Calculated properties

Y3CuSn3 [C2/m]
functional: r2SCAN
plasma energy: 1.99 eV
root-mean-square Fermi velocity: 2.95 ×10⁵ m/s
ρλ: 40.3 ×10⁻¹⁶ Ω m²
minimum plasma frequency: 1.64 eV
largest intraband plasma frequency: 2.41 eV
product of resistivity and electron mean free path along the most favourable axis: 26.3 ×10⁻¹⁶ Ω m²

intermetallic Pd3AgAu2 [Cmmm, no. 65]
functional: r2SCAN
plasma energy: 6.01 eV
root-mean-square Fermi velocity: 7.24 ×10⁵ m/s
ρλ: 10.8 ×10⁻¹⁶ Ω m²
minimum plasma frequency: 5.63 eV
largest intraband plasma frequency: 6.23 eV
product of resistivity and electron mean free path along the most favourable axis: 9.76 ×10⁻¹⁶ Ω m²

intermetallic TiPd5Ag2 [I4/mmm, no. 139]
functional: r2SCAN
plasma energy: 3.09 eV
root-mean-square Fermi velocity: 3.69 ×10⁵ m/s
ρλ: 25.1 ×10⁻¹⁶ Ω m²
minimum plasma frequency: 2.83 eV
largest intraband plasma frequency: 3.54 eV
product of resistivity and electron mean free path along the most favourable axis: 21.4 ×10⁻¹⁶ Ω m²

LaCe2AcN4 (lanthanum cerium actinium nitride) [P2/m, no. 10]
functional: r2SCAN
plasma energy: 2.20 eV
root-mean-square Fermi velocity: 2.36 ×10⁵ m/s
ρλ: 28.8 ×10⁻¹⁶ Ω m²
minimum plasma frequency: 1.69 eV
largest intraband plasma frequency: 2.43 eV
product of resistivity and electron mean free path along the most favourable axis: 23.5 ×10⁻¹⁶ Ω m²